Simulation summary

DFT (PBEsol) gives rhombohedral Cd₂Ga₃ (R3̄m) a unit cell volume (hexagonal axes) of 298.1 Å³, a number of atoms in the cell of 15 and a volume per atom of 19.87 Å³.